Computed values

Crystal & Symmetry & Functional & Result \\
\hline
MgSbSe$_2$Br & C2/m, #12 & PET-OMat-S (machine-learned potential) & unit cell volume 548.3 Å³; number of formula units Z 4 \\
wurtzite InP & P63mc & PBE & unit cell volume 105.8 Å³; number of atoms in the cell 4 \\
Na$_2$O$_2$ & P$\bar{6}$2m, #189 & PBE0 & unit cell volume 147.4 Å³; number of atoms in the cell 12 \\
MoB$_2$O$_6$ & C2, #5 & r²SCAN & unit cell volume 194.0 Å³; number of formula units Z 2 \\
WNi5Cu3 & Pmmn & r²SCAN & unit cell volume 406.1 Å³; number of atoms in the cell 36 \\
AgGaTe$_2$ & I$\bar{4}$2d, #122 & r2SCAN+rVV10 & unit cell volume 482.4 Å³; number of atoms in the cell 16; volume per atom 30.15 Å³ \\
MoSiO$_5$ & P4/n, #85 & r2SCAN+rVV10 & unit cell volume 164.9 Å³; number of atoms in the cell 14 \\
B2 VRu & Pm-3m & LDA & unit cell volume (2 atoms) 25.79 Å³; volume per atom 12.90 Å³ \\
Ba$_3$Ca$_3$GaBiO$_2$ & P$\bar{4}$m2, #115 & LDA & unit cell volume 250.2 Å³; number of atoms in the cell 10; volume per atom 25.02 Å³ \\
TiVNi$_2$Si$_4$ & I4/mmm, #139 & PBEsol & unit cell volume 193.7 Å³; number of formula units Z 2; volume per atom 12.11 Å³ \\
GeS$_2$ & P2$_1$/c, #14 & rVV10 & unit cell volume (Z = 4) 294.2 Å³; volume per atom 24.52 Å³ \\
Sr2NiCu & Amm2 & HSE06 & unit cell volume 220.3 Å³; number of formula units Z 2; volume per atom 27.54 Å³ \\
SrCaTiPtO$_6$ & I$\bar{4}$, #82 & LDA & unit cell volume 225.8 Å³; number of atoms in the cell 20 \\
BaTiFeAs$_2$ & I$\bar{4}$m2, #119 & r²SCAN & unit cell volume 223.3 Å³; number of atoms in the cell 10 \\
Ba$_2$SrIrSe$_6$ & Fm$\bar{3}$m, #225 & r²SCAN & unit cell volume (Z = 4) 1199 Å³; volume per atom 29.97 Å³ \\
LuNbS₄ & P2/c, monoclinic & OFR2 & unit cell volume 247.2 Å³; number of formula units Z 2 \\